Simulation summary

Crystal & Symmetry & System & Theory & HSE06 band gap before the G0W0 quasiparticle correction [eV] \\
\hline
Fe$_{2}$VO$_{4}$ & Imma, No. 74 & start: HSE06 & DFT (HSE06) & 1.49 \\